Ca2 Cu1 Ni3 Sn4 (space group #115) | r2SCAN meta-GGA | unit cell volume: 199.4 Å³ | number of formula units Z: 1
Ag1 Cu1 S4 Sn1 Zn1 (space group #82) | GAM | unit cell volume (16 atoms): 366.3 Å³
Mo4 Ta1 Ti1 W2 (space group #166) | DFT (PBEsol) | unit cell volume (hexagonal axes): 375.0 Å³ | number of formula units Z: 3
Ga3 Pt2 Rh3 (space group #71) | r2SCAN meta-GGA | unit cell volume (Z = 2): 226.4 Å³
Ca1 Co2 P2 (space group #139) | BEEF-vdW | unit cell volume: 142.2 Å³ | number of atoms in the cell: 10
Cr4 O9 Sr5 (space group #119) | r2SCAN meta-GGA | unit cell volume: 524.9 Å³ | number of atoms in the cell: 36
YLuAl2O6 (space group I-42m) | DFT-LDA | unit cell volume (20 atoms): 191.8 Å³
Cu1 S4 Sm2 (space group #139) | PET-OMat-S (machine-learned potential) | unit cell volume (14 atoms): 292.6 Å³
Hf1 Mo6 Ta5 (space group #71) | r2SCAN meta-GGA | unit cell volume (24 atoms): 404.4 Å³ | volume per atom: 16.85 Å³
TiGeO4 (space group Cmmm) | DFT (PBEsol) | unit cell volume (Z = 2): 119.1 Å³
Li1 Ti2 (space group #139) | OFR2 | unit cell volume (6 atoms): 108.3 Å³ | volume per atom: 18.06 Å³
CsTlCl3 (space group Pm-3m) | DFT-LDA | unit cell volume: 156.2 Å³ | number of atoms in the cell: 5
Cd1 Ge1 In2 N4 (space group #31) | r2SCAN meta-GGA | unit cell volume: 229.4 Å³ | number of atoms in the cell: 16 | volume per atom: 14.34 Å³
Ba3P3O10Cl (space group Pca21) | r²SCAN+rVV10 | unit cell volume (68 atoms): 1112 Å³
Li4 N4 Pb1 Sr3 (space group #121) | vdW-DF-C09 | unit cell volume: 426.4 Å³ | number of atoms in the cell: 24
Hf1 O8 Si1 Zr2 (space group #65) | DFT (PBE) | unit cell volume: 279.3 Å³ | number of formula units Z: 2 | volume per atom: 11.64 Å³
Mg1 Te1 (space group #166) | HSE06+D3(BJ) | unit cell volume (hexagonal axes): 366.4 Å³ | number of formula units Z: 6 | volume per atom: 30.54 Å³
Ge4 Ni1 Pt3 (space group #6) | HSE06 hybrid DFT | unit cell volume: 124.2 Å³ | number of formula units Z: 1
AlB2-type ThNi2 | r2SCAN meta-GGA | unit cell volume: 54.36 Å³ | number of formula units Z: 1
calcite-type SrCO3 (space group #167) | DFT (PBEsol) | unit cell volume (hexagonal axes, Z = 6): 428.8 Å³
Hf2TiV2Se10 (space group P-3m1) | DFT-LDA | unit cell volume (15 atoms): 304.5 Å³
Al1 Cu1 Ir1 Nb1 (space group #131) | OFR2 | unit cell volume (8 atoms): 116.2 Å³
Al4 Ga1 N2 P3 (space group #160) | PET-MAD-S 1.6 (machine-learned potential) | unit cell volume (hexagonal axes): 488.2 Å³ | number of formula units Z: 3
Ba1 Cd3 Zn1 (space group #107) | MS1 | unit cell volume (10 atoms): 267.4 Å³